Computed values

crystal & space group & system & theory & result \\
\hline
HfNbWC$_2$ (hafnium niobium tungsten carbide) & R3m, no. 160 & - & PBEsol+DMFT & Sommerfeld coefficient 3.155 mJ/(mol K²) \\
ZrHfNbN$_3$ (zirconium hafnium niobium nitride) & P3m1, no. 156 & - & PBEsol+DMFT & Sommerfeld coefficient 5.034 mJ/(mol K²) \\
La-Mg-Pt-Zn compound LaMgPtZn$_2$ & Imm2, no. 44 & - & r²SCAN & energy above the convex hull 43 meV per atom; crystal binding energy relative to isolated atoms 3.49 eV per atom; total DOS at the Fermi energy 0.56 per eV per atom; γ$_{bare}$ 6.65 mJ/(mol K²); calculated density 7.92 g/cm³; formation energy with SOC -0.627 eV per atom \\
Fe-Co-In compound FeCo$_4$In$_5$ & P4/mmm, no. 123 & - & PBEsol+DMFT & Sommerfeld coefficient 62.96 mJ/(mol K²) \\
Ti-Ta-Co-Al compound Ti$_2$Ta$_2$CoAl$_7$ & Imm2, no. 44 & ε$_{biax}$ = -1% in the (001) plane & PBEsol+DMFT & Sommerfeld coefficient 19.88 mJ/(mol K²) \\
B2PN & I-42d & - & r²SCAN & entropy at 298.15 K 27.456 J/(mol K) \\
Mo$_2$Sc$_4$Ge$_3$C$_3$ & C2/c, no. 15 & - & r²SCAN & energy above the convex hull 0.0 meV per atom; crystal binding energy relative to isolated atoms 5.84 eV per atom; total DOS at the Fermi energy 0.25 per eV per atom; γ$_{bare}$ 7.0 mJ/(mol K²); calculated density 5.78 g/cm³ \\
Ga3Al5 & Cmmm & - & r²SCAN & energy above the convex hull 75 meV per atom; crystal binding energy relative to isolated atoms 3.23 eV per atom; total DOS at the Fermi energy 0.37 per eV per atom; γ$_{bare}$ 6.96 mJ/(mol K²); calculated density 4.37 g/cm³ \\
Ca4ZnTa3N8 & R-3m & - & r²SCAN & energy above the convex hull 72 meV per atom; crystal binding energy relative to isolated atoms 5.77 eV per atom; total DOS at the Fermi energy 0.14 per eV per atom; γ$_{bare}$ 5.1 mJ/(mol K²); calculated density 7.55 g/cm³; formation energy with SOC -1.266 eV per atom \\
Zr-Co-Al compound ZrCo$_3$Al$_2$ & P4/mmm, no. 123 & - & PBEsol+DMFT & Sommerfeld coefficient 10.950 mJ/(mol K²) \\
La-Cr compound LaCr$_{12}$ & I4/mmm, no. 139 & - & PBEsol+DMFT & Sommerfeld coefficient 36.98 mJ/(mol K²) \\
Ga$_5$P$_3$Te$_2$S & Pmm2, no. 25 & - & r²SCAN & S$_{vib}$ at 50 K 41 J/(mol K); S$_{vib}$ at 100 K 117 J/(mol K); S$_{vib}$ at 200 K 248 J/(mol K); S$_{vib}$ at 298 K 342 J/(mol K); S$_{vib}$ at 600 K 524 J/(mol K); S$_{vib}$ at 1000 K 662 J/(mol K) \\